Simulation summary

Tl2MnSnTe4 [I-42m, no. 121]; r2SCAN+rVV10; unit cell volume: 516.0 Å³; number of atoms in the cell: 16
Sc2RhO2 [I4/mmm, no. 139]; r2SCAN+rVV10; unit cell volume: 140.9 Å³; number of atoms in the cell: 10; volume per atom: 14.09 Å³
Ba2CaCu2ZnO6 [P4/mmm, no. 123]; r2SCAN+U; unit cell volume (12 atoms): 186.2 Å³
Ti4SiN2 [P63/mmc, no. 194]; r2SCAN; unit cell volume (Z = 2): 173.0 Å³
MgVO2 [P2/c, no. 13]; r2SCAN; unit cell volume: 152.5 Å³; number of formula units Z: 4; volume per atom: 9.530 Å³
YNiGa [Pnma, no. 62]; r2SCAN; unit cell volume: 213.8 Å³; number of formula units Z: 4
InGaS3 [Cm]; PET-MAD-S 1.6+D3(BJ) (machine-learned potential); unit cell volume (20 atoms): 421.6 Å³
Cd(H2PO3)2·H2O [P-1, no. 2]; r2SCAN+rVV10; unit cell volume: 323.5 Å³; number of formula units Z: 2; volume per atom: 10.11 Å³